Ca₂MgSe₃ (Cc) by rMS-RPBEl (remark: doubtful: it includes the strain energy of another functional's geometry) → mixing energy relative to MgSe and CaSe in the F4̄3m structure 17.15 meV atom⁻¹